DFT results

crystal, theory, first defect level relative to the VBM [eV], depth of the last level below the conduction band edge [eV]
"O in 3 µm of silicon, doped to 4e14 cm⁻³", "PBE plus HSE06's difference at one k-point, with HSE06 band edges", 0.838, 0.317